formula; space group; system; functional; remark; result
PdAu4Ag4; I4/mmm; (001) face, slab thickness = 4.0 Å; HSEsol; -; computed energy gap 0.00 eV
KCuO2; Cmcm; -; r²SCAN; -; "min. optical phonon freq. at Γ (imag. as negative) 88.73 cm⁻¹; Tr(κ_L)/3 at 300 K 6.518 W/(m·K); direction-averaged lattice contribution to the thermal conductivity at 300 K with every element isotopically pure 6.584 W/(m·K)"
TiCo2Zn; Fm-3m; -; r²SCAN; -; "interband imaginary permittivity ε″ at 3 eV 24; interband imaginary permittivity ε″ at 5 eV 6.9"
NiCr3(SO4)6; R3; -; r²SCAN; -; computed energy gap 0.00 eV
TiVO4; P1; -; r2SCAN+U; -; "energy above the ground-state hull 28 meV/atom; mass density 4.00 g/cc"
CsNaTiO3; Cmcm; interstitial H; HSE; -; "(1+/1-) transition level above the valence band 4.19 eV; (1+/1-) transition level below the conduction band 0.97 eV"
Ba2DySbO6; Fm-3m; Zr on Dy's site; DD-RSH-CAM; 4f levels left out; "(1+/1-) transition level above the valence band 5.51 eV; (1+/1-) transition level below the conduction band 1.56 eV"
Sr2Ni6Sn; C2/m; +0.5% uniaxial strain along [100]; r2SCAN+SOC; -; electronic density of states near the Fermi level (within about 0.2 eV) 0.861 states/eV per atom
C10H10Br6CuN2; P-1; -; HSE; -; computed smallest direct band-gap energy E_g,dir 2.34 eV
AuCH5SBr3; P1; -; r2SCAN+rVV10; -; N(E_F) with SOC 0.05 per eV per atom
ordered Ta1.5Nb0.5N3; P6_3/mcm; -; r2SCAN+rVV10; -; "smallest principal value of ħω_p 1.58 eV; principal plasma energy ratio ħω_p,mid/ħω_p,max 0.70; solar absorptivity of a planar surface 66 %; visible light transmittance of a film 10 nm thick 57 %; localized surface plasmon resonance quality factor −ε_1/ε_2 at 633 nm 0.00; reflectance (633 nm) 34 %"
Ti6CuBi2; P-62m; -; r²SCAN; -; "copper electric field gradient (V_zz) 0.25 ×10²¹ V/m²; asymmetry parameter η of the Cu EFG tensor 0.75; magnitude of C_Q(Cu) 1.36 MHz; highest NQR transition frequency for Cu 0.739 MHz; bismuth electric field gradient (V_zz) 14.6 ×10²¹ V/m²; asymmetry parameter η of the Bi EFG tensor 0.11"
TmAuSn; F-43m; 197Au Mössbauer spectrum; r²SCAN; -; Mössbauer quadrupole splitting of gold 0.00 mm/s
SrCa7Mn5Ti3O22; P1; -; r2SCAN+U; -; "number of 3d electrons per manganese atom in filled states 4.9; band center ε_3d − E_VBM of occupied Mn states -3.82 eV; number of 3d electrons per titanium atom in filled states 2.0; band center ε_3d − E_VBM of occupied Ti states -3.89 eV; number of 2p electrons per oxygen atom in filled states 5.1; band center ε_2p − E_VBM of occupied O states -2.94 eV"
La2IrAu3Ge4; P4mm; -; r²SCAN; -; "La 5d projected DOS at the Fermi level (states/eV per La atom) 0.41; La 4f projected DOS at the Fermi level (states/eV per La atom) 0.096; Ir 5d projected DOS at the Fermi level (states/eV per Ir atom) 0.31; Au 5d projected DOS at the Fermi level (states/eV per Au atom) 0.094; Ge 4s projected DOS at the Fermi level (states/eV per Ge atom) 0.045; Ge 4p projected DOS at the Fermi level (states/eV per Ge atom) 0.30"
Y5As; R-3m; -; optPBE-vdW; -; V/N 31.3 A^3/atom
CsC2N5; C2/c; -; r²SCAN; -; "energy above the ground-state hull 246 meV/atom; atomization energy per atom 4.93 eV per atom; mass density 2.72 g/cc"
Ge2SiS4; P2_1/c; Al_Si defect, under the most favorable growth conditions for the defect; r2SCAN+rVV10 with HSE06 band edges; -; defect formation enthalpy with the Fermi energy at midgap 0.19 eV
vertical Bi2Te2S/PtSeS heterostructure of monolayers; -; -; r2SCAN+rVV10; -; "areal binding energy 14.83 meV Å⁻²; d_interlayer 3.453 Å; interface dipole (ID) -0.198 eV"
CrTiN2; R-3m; double counting: fixed, bands: r2scan, kelvin: 600; r2SCAN+DMFT at 600 K with a fixed double counting; -; spectral weight on magnetic ions normalised to the total at the poorer edge of the DMFT energy gap, assigned 0 if there is no gap or a broad band sets it 0.00 %
FeF3; Fd-3m; at 300 K; r2SCAN+U; -; "cubic-to-harmonic force ratio in percent at classical thermal displacements 19; percent 4-phonon contribution to τ⁻¹ of heat-carrying phonons 10; tunnelling contribution as a percentage of thermal conductivity 12"
Si7C; Amm2; -3% biaxial strain in the (010) plane; LDA; -; electronic density of states near the Fermi level (within about 0.2 eV) 0.152 states/eV per atom
Tm5Sb3; Pnma; -; r2SCAN+rVV10; -; "lightness (L*) 68; colour parameter a* 2; CIE b* -1; C*_ab 2"
GaAl2P3; I-4m2; biaxial ε_∥ = -1%, (001) plane; DD-r2SCANH; -; computed energy gap 2.35 eV
Ca2Mg(CO3)3; P-3c1; -; r²SCAN; -; magnetization M 0.00 μ_B/atom
C2H8N2; P21/c; at 3 GPa; DSH; -; computed smallest valence-to-conduction band gap at the same k-point 8.200 eV
TiPd3Cu; Cmcm; -; r²SCAN; -; "44 component of the elastic stiffness tensor in Voigt notation 89.7 GPa; 55 component of the elastic stiffness tensor in Voigt notation 110 GPa; 66 component of the elastic stiffness tensor in Voigt notation 84.2 GPa"
BaSr5Te6; C2/m; (10-1) face, terminated by BaSr5Te6 over BaSr5Te6; r2SCAN+rVV10; -; E_surf 0.42 J/m²
chalcopyrite ZnSnN2; -; -; r2SCAN shifted to the HSE06 gap; -; "computed absorption onset relative to the band gap 0.01 eV; photon energy at which the direct absorption coefficient reaches 10 μm⁻¹ 2.25 eV; 589 nm absorption coefficient due to k-conserving transitions 9.2 per μm; ideal PCE at 0.5 μm absorber thickness (direct transitions only) 32.7 %"
Cr2GaC; R3m; -; GGA-PBEsol; -; min. optical phonon freq. at Γ (imag. as negative) 125.1 cm⁻¹
BaRuRhP2; I-4m2; -; r²SCAN; -; "Ba 5d projected DOS at the Fermi level (states/eV per Ba atom) 0.39; Ru 4d projected DOS at the Fermi level (states/eV per Ru atom) 0.35; Rh 4d projected DOS at the Fermi level (states/eV per Rh atom) 0.22; P 3p projected DOS at the Fermi level (states/eV per P atom) 0.20"
Hf6PtSn; Pm-3; -; r²SCAN; -; "shortest Hf–Hf distance 2.67 Å; nearest-neighbour Hf–Pt distance 3.04 Å; nearest-neighbour Hf–Sn distance 3.08 Å"